Computed values

Nb$_2$CSTe (Cm, #8)
functional: HSE06+D3(BJ)
cell volume V (Z = 2): 163.6 Å³
volume per atom: 16.36 Å³

GaAlB$_2$N$_4$ (Cm, #8)
functional: PBEsol
cell volume: 130.5 Å³
number of atoms in the cell: 16

Ca2CuO3 (Immm)
functional: PBEsol+U
volume of the conventional unit cell (12 atoms): 145.7 Å³

ScSeCl (Pmmn)
functional: r2SCAN+D3(BJ)
unit cell volume: 147.6 Å³
number of atoms in the cell: 6

NdNiAs (P6$_3$/mmc, #194)
functional: PBE
volume of the unit cell (Z = 4): 237.6 Å³

RuNi$_3$Si$_8$ (Cmmm, #65)
functional: SevenNet-0 (machine-learned potential)
cell volume V (Z = 2): 330.9 Å³
volume per atom: 13.79 Å³

WReB (Fmmm, #69)
functional: SevenNet-0 (machine-learned potential)
volume of the unit cell: 291.7 Å³
number of formula units Z: 8

HfZr2N (Cmc21)
functional: r²SCAN
unit cell volume (16 atoms): 286.4 Å³

CaPtSn2Si (I4mm)
functional: HSE06
cell volume: 225.1 Å³
number of formula units Z: 2

ReMoO$_6$ (P4mm, #99)
functional: PBE
conventional cell volume: 109.6 Å³
number of atoms in the cell: 8

CaZn$_2$SnSi (I-4m2, #119)
functional: LDA
unit cell volume: 196.5 Å³
number of formula units Z: 2

MgZnSSe (P4/mmm)
functional: MS-B86bl
unit cell volume: 74.29 Å³
number of formula units Z: 1